Simulation summary

GGA-PBEsol gives ordered Ba<sub>0.75</sub>Ca<sub>0.25</sub>Te (P4/mmm) a directionally averaged hole effective mass (harmonic mean) of 0.359 m0, an arithmetic mean of the Voigt and Reuss shear moduli of 18.70 GPa, a Young's modulus (Voigt–Reuss–Hill average) of 47.31 GPa, a c<sub>11</sub> of 57.02 GPa and a c<sub>12</sub> of 33.36 GPa.